{"formula": "CrB2", "sg": "R-3m", "case": "+1.2% biaxial strain in the (10-10) plane", "xc": "PBEsol+DMFT", "γ [mJ/(mol K²)]": 3.624, "measured": "unstrained CrB2 (P6/mmm): Sommerfeld coefficient = 13.59 mJ/(mol K²)"}
{"formula": "LaPdRhSb₂", "sg": "P4/nmm", "xc": "r²SCAN", "distance to the convex hull [meV per atom]": 0.0, "cohesive energy [eV per atom]": 4.70, "density of states at the Fermi level [per eV per atom]": 0.40, "unrenormalized Sommerfeld coefficient γ_0 [mJ/(mol K²)]": 4.70, "ρ_calc [g/cm3]": 8.82, "DFT+SOC formation energy [eV per atom]": -0.985}
{"formula": "CMgO₃", "sg": "P321", "xc": "r²SCAN", "lattice vibrational entropy at 50 K [J/(mol K)]": 1.5, "lattice vibrational entropy at 100 K [J/(mol K)]": 11.5, "lattice vibrational entropy at 200 K [J/(mol K)]": 40.5, "lattice vibrational entropy at 298 K [J/(mol K)]": 66.5, "lattice vibrational entropy at 600 K [J/(mol K)]": 128.5, "lattice vibrational entropy at 1000 K [J/(mol K)]": 184.5, "measured": "CMgO3 (magnesite, R-3c): standard entropy = 65.7 J/(mol K) (298.15 K)"}
{"formula": "Eu₂P₃Zn₂", "sg": "C2/m", "xc": "r²SCAN", "distance to the convex hull [meV per atom]": 0.0, "cohesive energy [eV per atom]": 3.50, "density of states at the Fermi level [per eV per atom]": 0.13, "unrenormalized Sommerfeld coefficient γ_0 [mJ/(mol K²)]": 2.17, "ρ_calc [g/cm3]": 6.04}
{"formula": "Ge₃La₂PdZn₄", "sg": "P4̄m2", "xc": "r²SCAN", "distance to the convex hull [meV per atom]": 51, "cohesive energy [eV per atom]": 3.55, "density of states at the Fermi level [per eV per atom]": 0.37, "unrenormalized Sommerfeld coefficient γ_0 [mJ/(mol K²)]": 8.8, "ρ_calc [g/cm3]": 7.39}
{"formula": "AlRh", "sg": "P4/mmm", "xc": "GGA-PBEsol", "orientation-averaged linear thermal expansion coefficient α_L(300 K) [ppm/°C]": 8.671, "macroscopic Grüneisen parameter at 300 K": 1.957, "isobaric heat capacity C_p at T = 300 K [J/(mol K)]": 45.46, "S_298.15 [J/(mol K)]": 50.28}
{"formula": "Ag₂AsS₃", "sg": "Imm2", "xc": "r²SCAN", "distance to the convex hull [meV per atom]": 38, "cohesive energy [eV per atom]": 3.03, "density of states at the Fermi level [per eV per atom]": 0.25, "unrenormalized Sommerfeld coefficient γ_0 [mJ/(mol K²)]": 3.60, "ρ_calc [g/cm3]": 4.73}
{"formula": "Mg₆ScY₃", "sg": "P2₁/m", "xc": "r²SCAN", "distance to the convex hull [meV per atom]": 24, "cohesive energy [eV per atom]": 2.74, "density of states at the Fermi level [per eV per atom]": 0.75, "unrenormalized Sommerfeld coefficient γ_0 [mJ/(mol K²)]": 17.6, "ρ_calc [g/cm3]": 2.95}
{"formula": "O₄RuZn", "sg": "P2/c", "xc": "PBEsol+DMFT", "γ [mJ/(mol K²)]": 11.952}
{"formula": "Ag₄Ca₃Sc", "sg": "P4/mmm", "xc": "r²SCAN", "distance to the convex hull [meV per atom]": 33, "cohesive energy [eV per atom]": 2.98, "density of states at the Fermi level [per eV per atom]": 0.85, "unrenormalized Sommerfeld coefficient γ_0 [mJ/(mol K²)]": 16.08, "ρ_calc [g/cm3]": 5.25}
{"formula": "BaIrZn2Ga", "sg": "P4/mmm", "xc": "r²SCAN", "distance to the convex hull [meV per atom]": 0.0, "cohesive energy [eV per atom]": 3.51, "density of states at the Fermi level [per eV per atom]": 0.28, "unrenormalized Sommerfeld coefficient γ_0 [mJ/(mol K²)]": 3.30, "ρ_calc [g/cm3]": 7.66, "DFT+SOC formation energy [eV per atom]": -0.517}
{"formula": "N₃Sc₂Y", "sg": "Pmmn", "xc": "GGA-PBEsol", "orientation-averaged linear thermal expansion coefficient α_L(300 K) [ppm/°C]": 8.613, "macroscopic Grüneisen parameter at 300 K": 1.885, "isobaric heat capacity C_p at T = 300 K [J/(mol K)]": 120.06, "S_298.15 [J/(mol K)]": 107.10}
{"formula": "Al₅CuNi₂Ti₂", "sg": "P4/mbm", "xc": "r²SCAN", "distance to the convex hull [meV per atom]": 98, "cohesive energy [eV per atom]": 4.51, "density of states at the Fermi level [per eV per atom]": 0.33, "unrenormalized Sommerfeld coefficient γ_0 [mJ/(mol K²)]": 7.8, "ρ_calc [g/cm3]": 4.82}
{"formula": "TiNi2Pt", "sg": "P4/mmm", "xc": "PBEsol+DMFT", "γ [mJ/(mol K²)]": 2.416}
{"formula": "V3P", "sg": "Pm-3n", "xc": "PBEsol+DMFT", "γ [mJ/(mol K²)]": 5.068}
{"formula": "C₂CrN₄Nb₄V", "sg": "Cm", "xc": "PBEsol+DMFT", "γ [mJ/(mol K²)]": 15.22}
{"formula": "a-Si₀.₈₃Li₀.₁₇O₁.₇₅", "xc": "r²SCAN+rVV10", "remark": "a learned potential made the glass", "S_vib(300 K) [k_B per atom]": 1.72, "zero-point energy [meV per atom]": 101}
{"formula": "HfSc₄Y", "sg": "Amm2", "xc": "r²SCAN", "distance to the convex hull [meV per atom]": 64, "cohesive energy [eV per atom]": 4.37, "density of states at the Fermi level [per eV per atom]": 1.20, "unrenormalized Sommerfeld coefficient γ_0 [mJ/(mol K²)]": 16.98, "ρ_calc [g/cm3]": 4.84, "DFT+SOC formation energy [eV per atom]": 0.061}
{"formula": "Ge₂PdTi₂", "sg": "C2/m", "xc": "r²SCAN", "distance to the convex hull [meV per atom]": 108, "cohesive energy [eV per atom]": 4.84, "density of states at the Fermi level [per eV per atom]": 0.53, "unrenormalized Sommerfeld coefficient γ_0 [mJ/(mol K²)]": 6.30, "ρ_calc [g/cm3]": 7.21}
{"formula": "CoRu", "sg": "Pmma", "xc": "PBEsol+DMFT", "γ [mJ/(mol K²)]": 12.644}
{"formula": "amorphous Fe41P22Zr19Co18", "xc": "r²SCAN", "remark": "a learned potential made the glass", "S_vib(300 K) [k_B per atom]": 3.50, "zero-point energy [meV per atom]": 39.0}
{"formula": "FeMg₂W", "sg": "P4/nmm", "xc": "PET-OMat, harmonic, on a structure that the potential relaxed and DFT didn't", "MLIP ratio of the top to the bottom of the first phonon gap (1 if gapless)": 1, "ZPE (MLIP) [meV per atom]": 30.6, "vibrational contribution to the entropy at T = 298 K (ML potential) [J/(mol K)]": 131.6}
{"formula": "AlInO₇Si₂", "sg": "C2", "xc": "GGA-PBEsol", "orientation-averaged linear thermal expansion coefficient α_L(300 K) [ppm/°C]": 3.287, "macroscopic Grüneisen parameter at 300 K": 0.661, "isobaric heat capacity C_p at T = 300 K [J/(mol K)]": 181.3, "S_298.15 [J/(mol K)]": 166.4, "average high-frequency dielectric constant": 3.356, "zero-frequency electronic refractive index (directional average)": 1.832}
{"formula": "La2ScTaO7", "sg": "Imma", "xc": "r²SCAN", "lattice vibrational entropy at 50 K [J/(mol K)]": 21, "lattice vibrational entropy at 100 K [J/(mol K)]": 67, "lattice vibrational entropy at 200 K [J/(mol K)]": 164, "lattice vibrational entropy at 298 K [J/(mol K)]": 244, "lattice vibrational entropy at 600 K [J/(mol K)]": 414, "lattice vibrational entropy at 1000 K [J/(mol K)]": 548}